DFT results

PbCu4(SeO3)4Br2 (space group #15) by r2SCAN meta-GGA → E above hull 0.0 meV/atom, energy of cohesion 3.67 eV atom⁻¹, density 5.01 g cm⁻³, formation energy with SOC -0.817 eV atom⁻¹
SrIrF5 (space group C2/c) by r2SCAN meta-GGA → E above hull 94 meV/atom, energy of cohesion 4.56 eV atom⁻¹, density 5.32 g cm⁻³, formation energy with SOC -2.678 eV atom⁻¹
AgS2IO8 (space group C2/m) by r2SCAN+rVV10 → E above hull 0.0 meV/atom, energy of cohesion 3.78 eV atom⁻¹, density 4.29 g cm⁻³, formation energy with SOC -0.987 eV atom⁻¹
RbSr2Ta3O10 (space group #123) by r2SCAN meta-GGA → E above hull 7 meV/atom, energy of cohesion 6.72 eV atom⁻¹, density 6.78 g cm⁻³, formation energy with SOC -3.180 eV atom⁻¹
LiSr2TcH6 (space group #164) by r2SCAN meta-GGA → E above hull 36 meV/atom, energy of cohesion 3.10 eV atom⁻¹, density 3.95 g cm⁻³
Fr2PbO3 (space group #63) by r2SCAN meta-GGA → E above hull 0.0 meV/atom, density 8.17 g cm⁻³, formation energy with SOC -1.257 eV atom⁻¹
NaLiBrCl (space group #186) by r2SCAN+rVV10 → E above hull 56 meV/atom, energy of cohesion 3.29 eV atom⁻¹, density 2.54 g cm⁻³
MnCrVO4 (space group #74) by r2SCAN+U → E above hull 5 meV/atom, density 4.81 g cm⁻³
Sr2CoC4 (space group #2) by r2SCAN meta-GGA → E above hull 106 meV/atom, energy of cohesion 5.56 eV atom⁻¹, density 4.15 g cm⁻³
C12H14N6O (space group #9) by r2SCAN+rVV10 → E above hull 300 meV/atom, energy of cohesion 4.74 eV atom⁻¹, density 1.39 g cm⁻³
Na3Ca2BiO6 (space group #70) by r2SCAN meta-GGA → E above hull 0.0 meV/atom, energy of cohesion 4.35 eV atom⁻¹, density 4.71 g cm⁻³, formation energy with SOC -2.084 eV atom⁻¹
CaAgRhF6 (space group #102) by r2SCAN meta-GGA → E above hull 38 meV/atom, energy of cohesion 4.20 eV atom⁻¹, density 4.52 g cm⁻³
V3O6(AsO4) (space group P-4m2) by r2SCAN+rVV10 → E above hull 22 meV/atom, energy of cohesion 5.50 eV atom⁻¹, density 3.73 g cm⁻³
K2TiSb2Se6 (space group #12) by r2SCAN+rVV10 → E above hull 15 meV/atom, energy of cohesion 3.53 eV atom⁻¹, density 4.42 g cm⁻³, formation energy with SOC -0.927 eV atom⁻¹
Ra3Fe2O8 (space group #166) by r2SCAN+U → E above hull 99 meV/atom, density 7.04 g cm⁻³, formation energy with SOC -2.013 eV atom⁻¹
Sr3Si2B6O16 (space group P-1) by r2SCAN meta-GGA → E above hull 0.0 meV/atom, energy of cohesion 6.57 eV atom⁻¹, density 3.72 g cm⁻³
Tl3PrNd2Se6 (space group #12) by r2SCAN+rVV10 (remark: 4f levels left out) → E above hull 0.0 meV/atom, density 6.87 g cm⁻³, formation energy with SOC -1.548 eV atom⁻¹
BaMg(SeO4)2 (space group R-3) by r2SCAN meta-GGA → E above hull 18 meV/atom, energy of cohesion 4.33 eV atom⁻¹, density 4.49 g cm⁻³
Rh3TeBr7 (space group #156) by r2SCAN+rVV10 → E above hull 11 meV/atom, energy of cohesion 3.30 eV atom⁻¹, density 5.83 g cm⁻³, formation energy with SOC -0.541 eV atom⁻¹
C6H6I2N2O (space group P-1) by r2SCAN+rVV10 → E above hull 215 meV/atom, energy of cohesion 4.62 eV atom⁻¹, density 2.83 g cm⁻³, formation energy with SOC -0.173 eV atom⁻¹
TlPmGeS4 (space group #11) by r2SCAN+rVV10 (remark: 4f levels left out) → E above hull 0.0 meV/atom, density 5.20 g cm⁻³, formation energy with SOC -1.167 eV atom⁻¹
PbMgZnF6 (space group P-31c) by r2SCAN meta-GGA → E above hull 19 meV/atom, energy of cohesion 4.23 eV atom⁻¹, density 5.35 g cm⁻³, formation energy with SOC -2.936 eV atom⁻¹
BaFeBr4 (space group #98) by r2SCAN+U+rVV10 → E above hull 90 meV/atom, density 3.80 g cm⁻³
K3Ni2SbO6 (space group #12) by r2SCAN+U → E above hull 8 meV/atom, density 4.89 g cm⁻³, formation energy with SOC -1.610 eV atom⁻¹